| compound | symmetry | case | method | remark | result |
|---|---|---|---|---|---|
| LuScS2Cl2 | Pmm2 | - | r2SCAN + SOC | - | VB spin splitting 0.00 meV; linear spin-splitting coefficient for holes 0.06 eV Å; spin splitting of the conduction band 9 meV |
| tetragonal Zr₄ZnGa | P4/mcc | neutral Zr(Zn), 24-site supercell, all Δμ = 0 relative to the elemental phases | DFT (r2SCAN) | - | defect formation energy 1.07 eV |
| Pd₃Sn/Ge (100) stack | - | - | r2SCAN with HSE06 band edges | this method failed its lab check | electron injection barrier 0.57 eV; hole injection barrier 0.08 eV |
| orthorhombic La₄IrSn₃ | Pmm2 | - | DFT (r2SCAN) | - | average imaginary part of the interband relative permittivity (800–2500 nm) 27 |
| triclinic NbSeF₂ | P1̄ | - | r2SCAN+rVV10 | - | energy relative to the most stable decomposition products 38 meV/atom; electronic density of states at the Fermi level N(E_F) 0.18 per eV per atom |
| monoclinic HgCdRe₂O₈ | C2/m | - | r2SCAN+rVV10 | - | valence band DOS mass 11 m_0; 300 K effective density of valence-band states N_V 9.1e+20 cm⁻³; energy separation between the two highest valence bands 1.28 eV |
| monoclinic Nd₃Rh₃Si | C2/m | - | DFT (r2SCAN) | 4f moments left out | net magnetic moment μ 0.00 Bohr magnetons per atom |
| Ca2Ag8ZnHg | P-6m2 | - | hybrid DFT (HSE06) | - | volume per atom 21.5 Å^3/atom |
| amorphous Si–N–H (72 at.% Si, 5 at.% N and 23 at.% H, ρ = 2.150 g/cm³) | - | - | r2SCAN+rVV10 | a learned potential made the glass; this method failed its lab check; its conductivities tend to be low | Allen–Feldman thermal conductivity κ_AF at 300 K 0.568 W m⁻¹ K⁻¹; α(300 K) 0.329 mm²/s |
| tetragonal Ti₄PdIn₅ | P4/mmm | - | DFT (r2SCAN) | - | principal EFG component V_zz at the Pd site 5.67 ×10²¹ V/m²; (V_xx − V_yy)/V_zz at the Pd site 0.00; Pd quadrupolar coupling magnitude 90.6 MHz; frequency of the uppermost Pd NQR line 27.2 MHz |
| La4RuIn | F-43m | - | DFT (r2SCAN) | - | ε′(633 nm) -3.5; imaginary part of the dielectric function at 633 nm 24 |
| Na2TlNp3Te6 | C2/m | - | r2SCAN+rVV10 | - | m*_h,b 0.32 m_0; effective mass of holes in the c direction 0.44 m_0 |
| monoclinic Li₂CoCr₂O₆ | C2/m | - | r2SCAN+U | - | volume per atom 9.2 Å^3/atom |
| triclinic RaSnCl₃F₃ | P1 | - | MVS | doubtful | hole effective mass m_h* harmonically averaged over directions 6.280 m_0 |
| tetragonal Hf₂Pt₂InBi | I4̄2d | - | DFT (r2SCAN) | - | rms displacement of Bi along c at 298 K 0.069 Å; rms displacement of Bi perpendicular to c at 298 K 0.067 Å |
| tetragonal LaY₆In | P4/mmm | - | DFT (r2SCAN) | - | mean net atomic charge of La from Bader analysis -0.31 e; mean net atomic charge of Y from Bader analysis 0.47 e; mean net atomic charge of In from Bader analysis -2.26 e |